First-principles data

Ag<sub>3</sub>LaBa (space group No. 63) | r2SCAN | energy above hull: 29 meV/atom | cohesive energy: 3.17 eV/atom | states at Fermi level: 0.62 per eV per atom | unenhanced Sommerfeld coefficient: 7.30 mJ/(mol K²) | density: 6.81 g/cm³
SnCr<sub>4</sub>Nb (space group No. 216) | r2SCAN | energy above hull: 272 meV/atom | cohesive energy: 3.72 eV/atom | states at Fermi level: 0.55 per eV per atom | unenhanced Sommerfeld coefficient: 7.74 mJ/(mol K²) | density: 8.41 g/cm³ | formation energy with spin-orbit coupling: 0.215 eV/atom
SnCu<sub>4</sub>Mn (space group No. 216) | r2SCAN | energy above hull: 5 meV/atom | cohesive energy: 3.72 eV/atom | states at Fermi level: 0.15 per eV per atom | unenhanced Sommerfeld coefficient: 2.10 mJ/(mol K²) | density: 8.56 g/cm³ | formation energy with spin-orbit coupling: -0.037 eV/atom
Ni4Sb (space group Imma) | r2SCAN | energy above hull: 102 meV/atom | cohesive energy: 4.23 eV/atom | states at Fermi level: 0.94 per eV per atom | unenhanced Sommerfeld coefficient: 11.05 mJ/(mol K²) | density: 9.63 g/cm³ | formation energy with spin-orbit coupling: 0.003 eV/atom
Al<sub>2</sub>Rh<sub>3</sub>Ti (space group No. 123) | r2SCAN | energy above hull: 65 meV/atom | cohesive energy: 5.74 eV/atom | states at Fermi level: 0.64 per eV per atom | unenhanced Sommerfeld coefficient: 9.00 mJ/(mol K²) | density: 8.22 g/cm³
MgTi5O10 (space group P21/m) | r2SCAN | energy above hull: 0.0 meV/atom | cohesive energy: 6.61 eV/atom | states at Fermi level: 0.16 per eV per atom | unenhanced Sommerfeld coefficient: 6.1 mJ/(mol K²) | density: 3.83 g/cm³
MoGa5 (space group P6322) | r2SCAN | energy above hull: 112 meV/atom | cohesive energy: 3.34 eV/atom | states at Fermi level: 0.14 per eV per atom | unenhanced Sommerfeld coefficient: 1.92 mJ/(mol K²) | density: 7.90 g/cm³
ScZrPd3 (space group C2/m) | r2SCAN | energy above hull: 76 meV/atom | cohesive energy: 5.17 eV/atom | states at Fermi level: 0.49 per eV per atom | unenhanced Sommerfeld coefficient: 5.80 mJ/(mol K²) | density: 8.72 g/cm³
Al<sub>2</sub>Au<sub>8</sub>Ti (space group No. 12) | r2SCAN | energy above hull: 89 meV/atom | cohesive energy: 3.81 eV/atom | states at Fermi level: 0.32 per eV per atom | unenhanced Sommerfeld coefficient: 8.4 mJ/(mol K²) | density: 14.41 g/cm³ | formation energy with spin-orbit coupling: -0.259 eV/atom
TaWMo4 (space group Cmmm) | r2SCAN | energy above hull: 0.0 meV/atom | cohesive energy: 6.51 eV/atom | states at Fermi level: 0.44 per eV per atom | unenhanced Sommerfeld coefficient: 6.24 mJ/(mol K²) | density: 12.95 g/cm³ | formation energy with spin-orbit coupling: -0.098 eV/atom
FrNi(CO3)2 (space group R-3) | r²SCAN+U | energy above hull: 48 meV/atom | states at Fermi level: 0.20 per eV per atom | unenhanced Sommerfeld coefficient: 4.7 mJ/(mol K²) | density: 4.64 g/cm³ | formation energy with spin-orbit coupling: -1.496 eV/atom
RuNb<sub>5</sub> (space group No. 123) | r2SCAN | energy above hull: 23 meV/atom | cohesive energy: 6.56 eV/atom | states at Fermi level: 0.75 per eV per atom | unenhanced Sommerfeld coefficient: 10.62 mJ/(mol K²) | density: 9.10 g/cm³
YCaS<sub>2</sub> (space group No. 166) | r2SCAN | energy above hull: 18 meV/atom | cohesive energy: 5.37 eV/atom | states at Fermi level: 0.33 per eV per atom | unenhanced Sommerfeld coefficient: 3.16 mJ/(mol K²) | density: 3.67 g/cm³
Zn<sub>4</sub>Au<sub>2</sub>La (space group No. 65) | r2SCAN | energy above hull: 44 meV/atom | cohesive energy: 2.83 eV/atom | states at Fermi level: 0.40 per eV per atom | unenhanced Sommerfeld coefficient: 6.58 mJ/(mol K²) | density: 9.96 g/cm³ | formation energy with spin-orbit coupling: -0.464 eV/atom
Ce<sub>4</sub>Li<sub>6</sub>F<sub>19</sub> (space group No. 197) | r²SCAN+U | energy above hull: 3 meV/atom | states at Fermi level: 0.61 per eV per atom | unenhanced Sommerfeld coefficient: 41.5 mJ/(mol K²) | density: 4.98 g/cm³
InFeV<sub>6</sub> (space group No. 200) | r2SCAN | energy above hull: 109 meV/atom | cohesive energy: 4.34 eV/atom | states at Fermi level: 0.67 per eV per atom | unenhanced Sommerfeld coefficient: 12.56 mJ/(mol K²) | density: 7.11 g/cm³
Ba2EuMoO6 (space group Fm-3m) | r2SCAN | energy above hull: 7 meV/atom | cohesive energy: 5.81 eV/atom | states at Fermi level: 0.35 per eV per atom | unenhanced Sommerfeld coefficient: 8.1 mJ/(mol K²) | density: 6.65 g/cm³
Cu<sub>2</sub>TiV<sub>3</sub>P<sub>6</sub>O<sub>24</sub> (space group No. 1) | r²SCAN+U | energy above hull: 26 meV/atom | states at Fermi level: 0.18 per eV per atom | unenhanced Sommerfeld coefficient: 15.1 mJ/(mol K²) | density: 3.45 g/cm³
Cu<sub>9</sub>Mn<sub>3</sub>La<sub>2</sub>P<sub>7</sub> (space group No. 174) | r2SCAN | energy above hull: 0.0 meV/atom | cohesive energy: 4.22 eV/atom | states at Fermi level: 0.07 per eV per atom | unenhanced Sommerfeld coefficient: 3.6 mJ/(mol K²) | density: 6.58 g/cm³
Zr3TaGa2 (space group Fmm2) | r2SCAN | energy above hull: 56 meV/atom | cohesive energy: 5.58 eV/atom | states at Fermi level: 0.71 per eV per atom | unenhanced Sommerfeld coefficient: 10.08 mJ/(mol K²) | density: 8.53 g/cm³ | formation energy with spin-orbit coupling: -0.463 eV/atom
Pt<sub>5</sub>WV<sub>2</sub> (space group No. 55) | r2SCAN | energy above hull: 72 meV/atom | cohesive energy: 6.17 eV/atom | states at Fermi level: 0.84 per eV per atom | unenhanced Sommerfeld coefficient: 15.84 mJ/(mol K²) | density: 17.64 g/cm³ | formation energy with spin-orbit coupling: -0.444 eV/atom
YLa<sub>4</sub>S<sub>5</sub> (space group No. 87) | r2SCAN | energy above hull: 17 meV/atom | cohesive energy: 5.85 eV/atom | states at Fermi level: 0.56 per eV per atom | unenhanced Sommerfeld coefficient: 13.1 mJ/(mol K²) | density: 5.42 g/cm³
TaPt12Sn3 (space group P4/mmm) | r2SCAN | energy above hull: 9 meV/atom | cohesive energy: 5.85 eV/atom | states at Fermi level: 0.20 per eV per atom | unenhanced Sommerfeld coefficient: 7.5 mJ/(mol K²) | density: 18.46 g/cm³ | formation energy with spin-orbit coupling: -0.445 eV/atom
ZrNb3S6 (space group P6322) | r2SCAN | energy above hull: 7 meV/atom | cohesive energy: 5.74 eV/atom | states at Fermi level: 0.09 per eV per atom | unenhanced Sommerfeld coefficient: 2.1 mJ/(mol K²) | density: 4.87 g/cm³